Mo (space group Im-3m) / PBEsol+DMFT / largest local d moment surviving at long times in the paramagnet: 0.048 Bohr magnetons / maximum instantaneous local moment of a d shell: 1.748 Bohr magnetons / mass enhancement factor: 1.102
Ti6Fe2Co3Ir (space group I4mm) / PBEsol+DMFT / largest local d moment surviving at long times in the paramagnet: 0.644 Bohr magnetons / maximum instantaneous local moment of a d shell: 1.702 Bohr magnetons / mass enhancement factor: 1.641
Co1 Gd2 Ir5 Pt4 (space group #71) / PBEsol+DMFT / largest local d moment surviving at long times in the paramagnet: 0.852 Bohr magnetons / maximum instantaneous local moment of a d shell: 1.636 Bohr magnetons / mass enhancement factor: 1.348
Au2 Ca2 Co1 Ni1 P4 (space group #21) / PBEsol+DMFT / largest local d moment surviving at long times in the paramagnet: 0.855 Bohr magnetons / maximum instantaneous local moment of a d shell: 1.488 Bohr magnetons / mass enhancement factor: 2.522
Co1 K1 S2 (space group #160) / PBEsol+DMFT / largest local d moment surviving at long times in the paramagnet: 0.028 Bohr magnetons / maximum instantaneous local moment of a d shell: 1.268 Bohr magnetons
PtPd3As (space group C2/m) / PBEsol+DMFT / largest local d moment surviving at long times in the paramagnet: 0.023 Bohr magnetons / maximum instantaneous local moment of a d shell: 0.730 Bohr magnetons / mass enhancement factor: 1.038
Co1 Fe1 Pd2 (space group #139), Vac_Fe (q = 0), 32-atom simulation cell / PBEsol+DMFT / largest local d moment surviving at long times in the paramagnet: 2.878 Bohr magnetons / maximum instantaneous local moment of a d shell: 3.000 Bohr magnetons
Hf1 Mo2 N4 Nb1 (space group #25) / PBEsol+DMFT / largest local d moment surviving at long times in the paramagnet: 0.125 Bohr magnetons / maximum instantaneous local moment of a d shell: 1.670 Bohr magnetons / mass enhancement factor: 1.121